DFT results

compound & space group & system & functional & median free path (heat carriers) [nm] & median speed (heat carriers) [km/s] & median lifetime (heat carriers) [ps] \\
\hline
KNaMg$_{2}$Si$_{4}$O$_{10}$F$_{2}$ & C2/m & temperature: 600 K & r2SCAN meta-GGA & 3.7 & 3.9 & 0.86 \\
Pr$_{2}$O$_{2}$(CN$_{2}$) & P$\bar{3}$m1 & temperature: 300 K & r2SCAN meta-GGA & 30 & 2.8 & 11 \\
Sr3Ga2O6 & I4/mmm & at 300 K & r2SCAN meta-GGA & 17 & 3.3 & 5.2 \\
Ca$_{2}$MoN$_{3}$ & P$\bar{1}$ & temperature: 600 K & r2SCAN meta-GGA & 7.1 & 3.3 & 2.0 \\